r²SCAN linear response gives Mn3Fe2Se6 (C2) (transition: Curie) a Weiss constant θ from linear-response Jij of -1237 K.
r²SCAN linear response predicts that NbV2O6 (P4_2/mnm) (transition: Curie) has a Weiss constant θ from linear-response Jij of 480 K, a linear-response magnon bandwidth W of 294 meV and a Dsw (linear response) of 511 meV Å².
r²SCAN linear response gives PbCuO2 (Imma) (transition: Néel) a Weiss constant θ from linear-response Jij of -216 K, a linear-response magnon bandwidth W of 186 meV and a spin-wave velocity vsw from linear-response theory of 67.1 km/s.